Computed values

TiLaAsO2 (Cmcm, #63) was studied in r²SCAN with spin–orbit coupling (remark: The undoped crystal's own electrons and holes change the coefficient by 10 μV/K or more up to 10¹⁹ per cm³ at 300 K, up to 10²⁰ at 600 K and up to 10²⁰ at 900 K, and the second set's often at heavier doping and lower temperature too. Those values, of which some even have their sign reversed, hang on the overlap, and on giving electrons and holes the same relaxation time. r2SCAN can close a real gap. HSE06 gives these bands a gap of 0.04 eV), where its Seebeck coefficient Sc of the undoped material at 300 K equals -13 μV K⁻¹, its Seebeck coefficient Sc of the undoped material at 600 K equals 4 μV K⁻¹ and its Seebeck coefficient Sc of the undoped material at 900 K equals 13 μV K⁻¹.

Within HSE06 with spin–orbit coupling, Ge5As2Te8 (P-3m1, #164) is found to have an intrinsic Seebeck coefficient along the a axis at 300 K of 180 μV K⁻¹.

Within r²SCAN with spin–orbit coupling, BaAuSb (P63/mmc) (remark: The undoped crystal's own electrons and holes change the coefficient by 10 μV/K or more up to 10²⁰ per cm³ at 300 K, up to 10²⁰ at 600 K and up to 10²⁰ at 900 K, and the second set's often at heavier doping and lower temperature too. Those values, of which some even have their sign reversed, hang on the overlap, and on giving electrons and holes the same relaxation time. r2SCAN can close a real gap) is found to have an intrinsic Seebeck coefficient along the a axis at 300 K of 15 μV K⁻¹, an intrinsic Seebeck coefficient along the a axis at 600 K of -8 μV K⁻¹, an intrinsic Seebeck coefficient along the a axis at 900 K of -20 μV K⁻¹ and a Seebeck coefficient Sc of the undoped material at 300 K of 41 μV K⁻¹.

Y2CF2 (P-3m1, #164) was studied in r²SCAN with spin–orbit coupling (remark: The undoped crystal's own electrons and holes change the coefficient by 10 μV/K or more up to 10¹⁸ per cm³ at 900 K, and the second set's often at heavier doping and lower temperature too. Those values hang on the gap, and on giving electrons and holes the same relaxation time. r2SCAN usually makes a gap too narrow. HSE06 gives these bands a gap of 1.94 eV), where its intrinsic Seebeck coefficient along the a axis at 900 K equals -510 μV K⁻¹ and its Seebeck coefficient Sc of the undoped material at 900 K equals -838 μV K⁻¹.

InMgCuTe3 (Cm, #8) was studied in r²SCAN with spin–orbit coupling (remark: The undoped crystal's own electrons and holes change the coefficient by 10 μV/K or more up to 10¹⁸ per cm³ at 900 K, and the second set's often at heavier doping and lower temperature too. Those values hang on the gap, and on giving electrons and holes the same relaxation time. r2SCAN usually makes a gap too narrow. HSE06 gives these bands a gap of 1.24 eV), where its thermopower S (undoped, T = 600 K) equals -387 μV K⁻¹ and its thermopower S (undoped, T = 900 K) equals -258 μV K⁻¹.

Within r²SCAN with spin–orbit coupling, SnAg2BaSe3S (P1, #1) (remark: The undoped crystal's own electrons and holes change the coefficient by 10 μV/K or more up to 10¹⁸ per cm³ at 600 K and up to 10¹⁹ at 900 K, and the second set's often at heavier doping and lower temperature too. Those values hang on the gap, and on giving electrons and holes the same relaxation time. r2SCAN usually makes a gap too narrow. HSE06 gives these bands a gap of 0.98 eV) is found to have a Seebeck coefficient α (undoped, direction of maximum σ, T = 300 K) of -260 μV K⁻¹, a Seebeck coefficient α (undoped, direction of maximum σ, T = 600 K) of -145 μV K⁻¹, a Seebeck coefficient α (undoped, direction of maximum σ, T = 900 K) of -73 μV K⁻¹, an undoped Seebeck coefficient along the second-best conducting direction at 300 K of 28 μV K⁻¹, an undoped Seebeck coefficient along the second-best conducting direction at 600 K of 47 μV K⁻¹ and an undoped Seebeck coefficient along the second-best conducting direction at 900 K of 88 μV K⁻¹.

In2CuAgS4 (I-42m, #121) was studied in r²SCAN with spin–orbit coupling (remark: The undoped crystal's own electrons and holes change the coefficient by 10 μV/K or more up to 10¹⁹ per cm³ at 600 K and up to 10²⁰ at 900 K, and the second set's often at heavier doping and lower temperature too. Those values, of which some even have their sign reversed, hang on the gap, and on giving electrons and holes the same relaxation time. r2SCAN usually makes a gap too narrow. HSE06 gives these bands a gap of 1.09 eV), where its intrinsic Seebeck coefficient along the a axis at 300 K equals -387 μV K⁻¹, its intrinsic Seebeck coefficient along the a axis at 600 K equals -187 μV K⁻¹, its intrinsic Seebeck coefficient along the a axis at 900 K equals -128 μV K⁻¹, its Seebeck coefficient Sc of the undoped material at 300 K equals -407 μV K⁻¹, its Seebeck coefficient Sc of the undoped material at 600 K equals -198 μV K⁻¹ and its Seebeck coefficient Sc of the undoped material at 900 K equals -141 μV K⁻¹.

GaZn2AgSe4 (I-42m, #121) was studied in r²SCAN with spin–orbit coupling, where its intrinsic Seebeck coefficient along the a axis at 900 K equals -520 μV K⁻¹ and its Seebeck coefficient Sc of the undoped material at 900 K equals -517 μV K⁻¹.